{"formula": "orthorhombic V2SrO4", "sg": "Pmmn", "xc": "r2SCAN+U shifted to the HSE06 gap", "refractive index in the long-wavelength limit": 2.06, "clamped-ion dielectric permittivity ε(∞)": 4.23, "refractive index n (λ = 589 nm)": 2.16, "birefringence in the long-wavelength limit": 0.251, "birefringence (λ = 589 nm)": 0.408, "direct optical absorption onset E_onset at 1 μm⁻¹ [eV]": 2.88}
{"formula": "triclinic C6H18FeHgN4Sb2Se5", "sg": "P-1", "xc": "r2SCAN+rVV10 shifted to the HSE06 gap", "refractive index in the long-wavelength limit": 2.31, "clamped-ion dielectric permittivity ε(∞)": 5.35, "refractive index n (λ = 589 nm)": 2.51, "birefringence in the long-wavelength limit": 0.252, "birefringence (λ = 589 nm)": 0.377, "direct optical absorption onset E_onset at 1 μm⁻¹ [eV]": 2.44}
{"formula": "orthorhombic CaCs2IBr3", "sg": "Immm", "xc": "r2SCAN+rVV10 shifted to the HSE06 gap", "refractive index in the long-wavelength limit": 1.70, "clamped-ion dielectric permittivity ε(∞)": 2.89, "refractive index n (λ = 589 nm)": 1.73, "birefringence in the long-wavelength limit": 0.013, "birefringence (λ = 589 nm)": 0.016, "Abbe's number": 32}
{"formula": "monoclinic TcPbCl6", "sg": "C2/m", "xc": "r2SCAN+rVV10 shifted to the HSE06 gap", "refractive index in the long-wavelength limit": 2.08, "clamped-ion dielectric permittivity ε(∞)": 4.33, "refractive index n (λ = 589 nm)": 2.20, "birefringence in the long-wavelength limit": 0.232, "birefringence (λ = 589 nm)": 0.304, "Abbe's number": 9.3}
{"formula": "triclinic AuRuP2O8", "sg": "P-1", "xc": "r2SCAN shifted to the HSE06 gap", "refractive index in the long-wavelength limit": 2.33, "clamped-ion dielectric permittivity ε(∞)": 5.42, "refractive index n (λ = 589 nm)": 3.68, "birefringence in the long-wavelength limit": 0.555, "birefringence (λ = 589 nm)": 2.528, "direct optical absorption onset E_onset at 1 μm⁻¹ [eV]": 1.99}
{"formula": "rhombohedral PdN2O2", "sg": "R-3m", "xc": "r2SCAN+rVV10 shifted to the HSE06 gap", "refractive index in the long-wavelength limit": 2.29, "clamped-ion dielectric permittivity ε(∞)": 5.24, "refractive index n (λ = 589 nm)": 2.45, "birefringence in the long-wavelength limit": 0.412, "birefringence (λ = 589 nm)": 0.521, "Abbe's number": 10}
{"formula": "triclinic C20H26CdN4O12S2", "sg": "P-1", "xc": "r2SCAN+rVV10 shifted to the HSE06 gap", "refractive index in the long-wavelength limit": 1.74, "clamped-ion dielectric permittivity ε(∞)": 3.03, "refractive index n (λ = 589 nm)": 1.78, "birefringence in the long-wavelength limit": 0.333, "birefringence (λ = 589 nm)": 0.379, "Abbe's number": 24}
{"formula": "Nd6Si4S17", "sg": "P-1", "xc": "r2SCAN shifted to the HSE06 gap", "refractive index in the long-wavelength limit": 2.39, "clamped-ion dielectric permittivity ε(∞)": 5.73, "refractive index n (λ = 589 nm)": 2.51, "birefringence in the long-wavelength limit": 0.057, "birefringence (λ = 589 nm)": 0.067, "Abbe's number": 16}
{"formula": "BaLa2S4", "sg": "Pnma", "xc": "r2SCAN+rVV10 shifted to the HSE06 gap", "refractive index in the long-wavelength limit": 2.37, "clamped-ion dielectric permittivity ε(∞)": 5.63, "refractive index n (λ = 589 nm)": 2.51, "birefringence in the long-wavelength limit": 0.015, "birefringence (λ = 589 nm)": 0.013, "direct optical absorption onset E_onset at 1 μm⁻¹ [eV]": 3.26}
{"formula": "rhombohedral NbSeCl", "sg": "R3m", "xc": "r2SCAN+rVV10 shifted to the HSE06 gap", "refractive index in the long-wavelength limit": 3.18, "clamped-ion dielectric permittivity ε(∞)": 10.1, "refractive index n (λ = 589 nm)": 4.07, "birefringence in the long-wavelength limit": 0.799, "birefringence (λ = 589 nm)": 1.556, "direct optical absorption onset E_onset at 1 μm⁻¹ [eV]": 1.96}
{"formula": "tetragonal CdTl2GeS4", "sg": "I-42m", "xc": "r2SCAN+rVV10 shifted to the HSE06 gap", "refractive index in the long-wavelength limit": 2.68, "clamped-ion dielectric permittivity ε(∞)": 7.21, "refractive index n (λ = 589 nm)": 2.95, "birefringence in the long-wavelength limit": 0.140, "birefringence (λ = 589 nm)": 0.142, "direct optical absorption onset E_onset at 1 μm⁻¹ [eV]": 2.60}
{"formula": "Mg4P6ON12", "sg": "I-43m", "xc": "r2SCAN shifted to the HSE06 gap", "refractive index in the long-wavelength limit": 1.88, "clamped-ion dielectric permittivity ε(∞)": 3.53, "refractive index n (λ = 589 nm)": 1.90, "Abbe's number": 50, "direct optical absorption onset E_onset at 1 μm⁻¹ [eV]": 6.01, "calculated offset of the absorption onset above the band gap [eV]": 0.71}